Task: estimate the MACE-MPA-0 (machine-learned potential) result for triclinic Bi3In3Se4Te2 in P1.
Answer: unit cell volume 390.0 Å³ and number of formula units Z 1

Task: estimate the MACE-MPA-0 (machine-learned potential) result for orthorhombic MnCoPt2 intermetallic in Pmmm.
Answer: unit cell volume 56.57 Å³ and number of formula units Z 1

Task: estimate the TM result for tetragonal FePdNi2N (iron palladium nickel nitride) in P4/mmm.
Answer: unit cell volume 54.23 Å³ and number of atoms in the cell 5

Task: estimate the vdW-DF-cx result for rhombohedral NbTaC2 (niobium tantalum carbide) in R-3m.
Answer: unit cell volume (hexagonal axes) 133.1 Å³ and number of formula units Z 3

Q: What does DFT (r2SCAN) give for tetragonal VNi intermetallic in P4/mmm?
A: The unit cell volume (Z = 1) is 23.15 Å³ and the volume per atom is 11.58 Å³.

Q: What does PET-MAD-S 1.6 (machine-learned potential) give for orthorhombic Al2As3Ga2Sb in Fmm2?
A: The unit cell volume is 779.0 Å³, the number of formula units Z is 4 and the volume per atom is 24.35 Å³.

Q: What does DFT (r2SCAN) give for ZrAuGa in F-43m?
A: The unit cell volume is 245.9 Å³ and the number of formula units Z is 4.

Q: What does DFT (r2SCAN) give for orthorhombic CdSSe2TeZn3 in Amm2?
A: The unit cell volume is 397.3 Å³, the number of formula units Z is 2 and the volume per atom is 24.83 Å³.